Simulation summary

Crystal & Case & Functional & Remark & d_max from Ni to its first coordination shell [Å] & ε⊥ (normal to the (010) plane) [%] \\
\hline
wolframite-type nickel molybdate & (010)-plane biaxial strain: +1% & DFT-HSE06 & not the ground state & 2.107 & -0.938 \\